DFT results

When C4H2S4 in P1 is calculated with r²SCAN+D4, the volumetric mass density is 1.90 g cm⁻³.

When Sc2NiIr5B2 in P4/mbm is calculated with r²SCAN, the volumetric mass density is 14.36 g cm⁻³, the atomisation energy per atom is 6.82 eV atom⁻¹ and the total density of states (TDOS) at EF is 0.38 per eV per atom.

Experiment gives InBr (Cmcm) a density of 4.96 g/cm³ (orthorhombic). We ran r²SCAN+U on InBr in Cmcm and found that its volumetric mass density is 4.97 g cm⁻³.

In the lab, Li2S (Fm-3m) shows a density of 1.66 g/cm³ and a cohesive energy of 3.59 eV per atom (heats of formation). We ran r²SCAN on Li2S in P4/nmm and found that its volumetric mass density is 1.74 g cm⁻³ and its atomisation energy per atom is 3.46 eV atom⁻¹.

We ran r²SCAN on PbCd(SeO4)2 in P321 and found that its volumetric mass density is 5.35 g cm⁻³, its energy above the lowest-energy combination of other phases is 49 meV per atom and its atomisation energy per atom is 3.61 eV atom⁻¹.

We ran r²SCAN+rVV10 on K2MnS2 in Ibam and found that its volumetric mass density is 2.51 g cm⁻³, its energy above the lowest-energy combination of other phases is -39 meV per atom and its atomisation energy per atom is 3.64 eV atom⁻¹.

We ran vdW-DF3-opt2 on CsSnN in F-43m and found that its volumetric mass density is 5.26 g cm⁻³ and its energy above the lowest-energy combination of other phases is 249 meV per atom.

When Na2SrSnS4 (trigonal, R3c) is measured, the density is 3.248 g/cm³ (calculated from X-ray cell). We ran r²SCAN on Na2SrSnS4 in I-42m and found that its volumetric mass density is 3.10 g cm⁻³, its energy above the lowest-energy combination of other phases is 49 meV per atom and its atomisation energy per atom is 3.72 eV atom⁻¹.